Calculated properties

| Compound | Space group | Functional | Result |
|---|---|---|---|
| EuC$_2$O$_2$N$_2$ | R3c, no. 161 | r2SCAN meta-GGA | energy above hull 1 meV/atom; cohesive energy 6.00 eV/atom; density 4.69 g/cm³ |
| CsIn$_2$Cl$_3$ | Pmc2$_1$, no. 26 | r2SCAN+rVV10 | energy above hull 92 meV/atom; cohesive energy 3.09 eV/atom; density 3.98 g/cm³ |
| C24H20BRb | I-42m | r2SCAN+rVV10 | energy above hull 133 meV/atom; cohesive energy 5.23 eV/atom; density 1.39 g/cm³ |
| AuIrI$_4$ | C2/c, no. 15 | r2SCAN+rVV10 | energy above hull 81 meV/atom; cohesive energy 2.93 eV/atom; density 6.61 g/cm³; formation energy with spin-orbit coupling -0.030 eV/atom |
| YPSe | Pnma | r2SCAN meta-GGA | energy above hull 30 meV/atom; cohesive energy 4.97 eV/atom; density 5.19 g/cm³ |
| Ac$_2$CdTcO$_6$ | C2/m, no. 12 | r2SCAN meta-GGA | energy above hull 0.0 meV/atom; cohesive energy 5.79 eV/atom; density 8.81 g/cm³; formation energy with spin-orbit coupling -2.647 eV/atom |
| K3RhCl6 | P21/c | r2SCAN+rVV10 | energy above hull 0.0 meV/atom; cohesive energy 3.43 eV/atom; density 2.81 g/cm³ |
| KSnBi | P6$_3$mc, no. 186 | r2SCAN+rVV10 | energy above hull 0.0 meV/atom; cohesive energy 2.66 eV/atom; density 5.38 g/cm³; formation energy with spin-orbit coupling -0.336 eV/atom |